Simulation summary

r2SCAN+rVV10 run on Mg7Bi5 in C2/m finished: mean interband ε2 from 800 to 2500 nm = 3.3
r2SCAN run on BaLaPd4Sn2 in P-6m2 finished: electrons per atom (filled shells, Ba 5p) = 6.0, band centre from the Fermi level (filled shells, Ba 5p) = -13.82 eV, electrons per atom (filled shells, La 5d) = 1.9, band centre from the Fermi level (filled shells, La 5d) = -2.63 eV, electrons per atom (filled shells, La 4f) = 0.2, band centre from the Fermi level (filled shells, La 4f) = -2.19 eV
r2SCAN run on Gd3GaO6 in Cmc21 finished: Curie Weiss temperature = -19 K
r2SCAN run on CaTi2Nb4N10 in Cm, interstitial He atom (remark: in a cell of 34 atoms) finished: binding energy of one added He atom = -0.49 eV, volume that one added He atom takes up = 0.9 Å³